First-principles data

- Ru2N (R-3m), at 8 GPa: PET-OMat-S (machine-learned potential) lowest zone-center optical phonon frequency (negative if imaginary) 148.2 cm⁻¹
- ordered Rb0.8K0.2H (R-3m): PET-OMat-S (machine-learned potential) lowest zone-center optical phonon frequency (negative if imaginary) 32.09 cm⁻¹
- Mg2SnPbPAs3 (P1): r²SCAN lowest zone-center optical phonon frequency (negative if imaginary) 59.71 cm⁻¹
- La2CoLiC (P4/mmm): MACE-MPA-0 (machine-learned potential) lowest zone-center optical phonon frequency (negative if imaginary) 25.79 cm⁻¹
- WAu5 (Cmmm): PBEsol lowest zone-center optical phonon frequency (negative if imaginary) 59.79 cm⁻¹
- ilmenite-type ZnTiO3 (R-3), +2.25% uniaxial strain along [0001]: r2SCAN+D3(BJ)-ATM lowest zone-center optical phonon frequency (negative if imaginary) 133.9 cm⁻¹, average high-frequency dielectric constant 5.282, static refractive index n(0) averaged over directions 2.298, Δn (ne − no) -0.204
- Mg2HgI6 (C2/m): rVV10 lowest zone-center optical phonon frequency (negative if imaginary) 27.49 cm⁻¹
- GaAlBAs3 (P3m1): PBEsol lowest zone-center optical phonon frequency (negative if imaginary) 57.90 cm⁻¹, lattice thermal conductivity at 300 K, averaged over x, y and z 25.44 W/m·K, κ_lat ⊥ c at 300 K 27.97 W/m·K, orientation-averaged phonon thermal conductivity at 300 K for isotopically pure material 25.85 W/m·K